Formula; Space group; Case; Method; Remark; Result; measured
L12 Fe₃Ga; -; -; PBEsol; -; "density of electronic states g(E) within roughly 0.2 eV on either side of the Fermi level 0.559 states/eV per atom; ⟨vF⟩ 2.646 10⁵ m/s; spin polarisation near the Fermi level -4.55 %; largest on-site spin moment 2.305 μ_B; E_MAE (easy axis > 0) 0.000 meV atom⁻¹; uniaxial magnetocrystalline anisotropy constant Ku (positive for easy axis) 0.000 MJ/m³"; Fe3Ga (Fm-3m): ordered moment 1.5 μB (for Fe, 298 K, site A)
P-4m2 Si3Ge(110) [diamond structure (100)] on P63/mmc MoSe2(0001); -; -; r2SCAN+rVV10 with HSE06 band edges; -; "Ev(Si₃Ge) - Ev(MoSe₂) 0.613 eV; Ec(Si₃Ge) - Ec(MoSe₂) 0.0367 eV"; -
CaRu₂GeN; Cmcm; -; r2SCAN; -; resistivity–mean free path product along the worst axis 18.6 ×10⁻¹⁶ Ω m²; -
NiPd(BO3)2; R-3; -; r2SCAN+U; -; "energy above hull (E_hull) 0.0 meV atom⁻¹; mass per unit volume 5.22 g/cm^3"; -
orthorhombic GdTiO₃; -; (Gd_Ti + Ti_Gd) defect complex, charge: 0; r2SCAN+U; -; E_f (close antisite pair) 2.60 eV; -
Ba₃Cu₄Si₂; C2/m; -; r2SCAN; -; "number of 5p electrons per barium atom in filled states 6.0; occupied Ba 5p band center relative to the Fermi level -14.17 eV; number of 3d electrons per copper atom in filled states 9.8; occupied Cu 3d band center relative to the Fermi level -3.31 eV; number of 3p electrons per silicon atom in filled states 3.9; occupied Si 3p band center relative to the Fermi level -2.70 eV"; -
CsZn₄(BO₃)₃; P2/c; absolute temperature 600 K; r2SCAN; -; "heat-carrier mean free path (median) 8.6 nm; median vg of heat-carrying phonons 2.0 km s⁻¹; median relaxation time τ of the heat carriers 3.6 ps"; -
yavapaiite-type BaGe(PO₄)₂; -; -; HSE06; -; E_form -2.5 eV/atom; -
Sc₃GaO₆; R3̄; -; HSE06; -; calculated VBM–CBM gap 6.3 eV; -
AcBiTiO₆; P3̄1c; -; r2SCAN; -; valence-band separation Ev1 − Ev2 0.00 eV; -
HgPbS₂; P4̄m2; -; RPA@r2SCAN; doubtful: the cell and its end members may not have kept one structure; ΔE_mix vs. F4̄3m HgS and F4̄3m PbS 28.16 meV atom⁻¹; -
V₅Sb₄; I4/m; -; r2SCAN; -; "average V Bader charge 0.73 e; average Sb Bader charge -0.92 e"; -
Y5GaS5; C2/m; -; r2SCAN; -; "average Y Bader charge 1.86 e; average Ga Bader charge -2.03 e; average S Bader charge -1.45 e"; -
SrAg₂SiF₈; P2/m; -; r2SCAN; without LO-TO splitting; highest optical phonon frequency at Γ 752 1/cm; -
MgZr₂C; R3m; -; MACE-MPA-0 (machine-learned potential); without LO-TO splitting; highest optical phonon frequency at Γ 462 1/cm; -
SrPtSn₂; P2₁/m; -; r2SCAN; -; stiffness coefficient c46 0.1 GPa; -
hexagonal lanthana; -; oxygen divacancy (V_O–V_O); HSE06; -; "binding energy of the complex (isolated defects minus complex) for V_O• + V_O•• → (V_O–V_O)••• -0.28 eV; binding energy of the complex (isolated defects minus complex) for V_O• + V_O• → (V_O–V_O)•• -0.25 eV; binding energy of the complex (isolated defects minus complex) for V_O× + V_O• → (V_O–V_O)• -0.02 eV; binding energy of the complex (isolated defects minus complex) for V_O× + V_O× → (V_O–V_O)× -0.37 eV"; -
Pt₅ZnAl₂; Cmmm; -; PBEsol; -; density of electronic states g(E) within roughly 0.2 eV on either side of the Fermi level 0.162 states/eV per atom; -
KPtPaS₃; Cmcm; -; r2SCAN; -; "electron DOS mass mde 16 m_0; effective density of states in the conduction band at 300 K 1.6e+21 per cm³; energy of the next conduction band above the lowest one 0.00 eV; hole effective mass mp* 1.5 m_0; density-of-states mass md* for holes 3.2 m_0; effective valence band density of states (300 K) 1.4e+20 per cm³"; -
Cu₂HgSnSTe₃; Cm; at a pressure of 1.5 GPa; r2SCAN; -; "distance from Te to its farthest first-shell neighbor 2.814 Å; ΔV/V0 -2.636 %"; -
RuZn₂Ge; P6₃/mmc; -; PBEsol; -; cell volume per atom 15 Å3/atom; -
Mn2Pt9Sn; P4/mmm; -; r2SCAN; -; calculated VBM–CBM gap 0.0 eV; -
an amorphous solid of 55.4% SiO2, 44.6% CaO by moles; -; -; r2SCAN+rVV10; a learned potential made the glass; "phonon heat capacity Cv(500 K) in the harmonic approximation 0.909 kJ/(kg K); phonon heat capacity Cv(600 K) in the harmonic approximation 0.956 kJ/(kg K)"; -
HfTaB₂; Amm2; -; r2SCAN; -; "bare conduction-electron plasma energy Ep 5.09 eV; lowest of the three principal unscreened plasma energies 3.65 eV; first (lowest) plasmon energy 21.89 eV; total solar absorptance of an opaque surface 48 %; visible light transmission (VLT) through a 10 nm film 26 %; hyperbolic bandwidth 0.19 eV"; -